r²SCAN+rVV10 gives hexagonal Tl$_3$AsSeS$_3$ in P6$_3$ a convex hull distance ΔE$_{hull}$ of 40 meV/atom, a cohesive energy per atom of 3.08 eV atom⁻¹, a crystallographic density D$_x$ of 6.09 g/cm³ and a DFT+SOC formation energy of -0.273 eV atom⁻¹.